Task: estimate the r²SCAN+rVV10 result for Cs2Mo3As3 in P-6m2.
Answer: free-carrier plasma frequency 1.51 eV, r.m.s. Fermi speed 2.64 ×10⁵ m/s, product of electrical resistivity ρ and carrier mean free path λ 65.2 ×10⁻¹⁶ Ω m², min. plasma freq. 0.61 eV, plasma frequency along the direction where it is highest 2.47 eV and ρ × λ (best axis) 27.6 ×10⁻¹⁶ Ω m²

Task: estimate the r2SCAN result for MgIr5Al4 in P4/mmm.
Answer: free-carrier plasma frequency 5.19 eV, r.m.s. Fermi speed 10.9 ×10⁵ m/s, product of electrical resistivity ρ and carrier mean free path λ 20.5 ×10⁻¹⁶ Ω m², min. plasma freq. 4.78 eV, plasma frequency along the direction where it is highest 5.38 eV and ρ × λ (best axis) 18.8 ×10⁻¹⁶ Ω m²